compound; symmetry; theory; E above hull [meV per atom]; atomisation energy per atom [eV/atom]; DOS at E_F [per eV per atom]; bare Sommerfeld coefficient [mJ/(mol K²)]; crystallographic density D_x [g/cm3]
MgAg2Al; P4/mmm; r2SCAN; 36; 2.88; 0.20; 1.92; 6.53